Computed values

## Zn$_{12}$As$_{7}$Te$_{2}$ (C2/m)
DFT (PBEsol) results
total spin moment: 0.00 μB per formula unit

## CrTe (I-4m2)
hybrid DFT (HSE06) results
remark: not the ground state
magnetic moment: 0.00 μB per formula unit

## CdSeO$_{4}$ (Cmcm)
r2SCAN+rVV10 results
magnetic moment per formula unit: 0.00 μB

## Bi$_{2}$Ca$_{4}$O$_{9}$ (R$\bar{3}$c)
DFT (r2SCAN) results
net moment per formula unit: 0.00 μB

## LaMoO3 (Pnma)
DFT (r2SCAN) results
total magnetic moment: 0.00 μB per formula unit

## monoclinic SnCsCl$_{3}$ (P2$_{1}$/c)
r2SCAN+rVV10 results
total spin moment: 0.00 μB/formula unit

## NiCo$_{2}$ (P$\bar{3}$m1)
DFT (PBEsol) results
total magnetic moment: 3.86 μB per formula unit

## WOF$_{4}$ (I4)
r2SCAN+rVV10 results
net moment: 0.00 μB/formula unit

## GaZn$_{3}$Mn$_{4}$Ge$_{4}$ (Amm2)
DFT-LDA results
remark: another spin order may be lower
net moment: 8.83 μB/formula unit

## SnV$_{2}$NbO$_{8}$ (Immm)
hybrid DFT (HSE06) results
remark: another spin order may be lower
total spin moment per formula unit: 3.0 μB

## HgPtNa$_{2}$ (F$\bar{4}$3m)
DFT (r2SCAN) results
magnetic moment per formula unit: 0.00 μB

## Cs2AuTl2In4 (I4/mmm)
r2SCAN+rVV10 results
total spin moment: 0.00 μB/formula unit

## MnMg$_{2}$PN$_{4}$ (Fmm2)
optB86b-vdW results
total magnetic moment: 0.00 μB per formula unit

## In$_{2}$YTe$_{4}$ (R$\bar{3}$m)
rev-vdW-DF2 results
total magnetic moment per formula unit: 0.00 μB

## V$_{3}$Ca$_{2}$O$_{8}$ (C2/m)
hybrid DFT (HSE06) results
total magnetic moment: 3.00 μB per formula unit

## AuAgF$_{9}$ (Cm)
DFT (PBE) results
magnetic moment: 1.00 μB/formula unit